{"formula": "Cu(111) on V2O5(001) (shcherbinaite structure)", "xc": "r2SCAN+rVV10", "film–substrate separation [Å]": 1.35}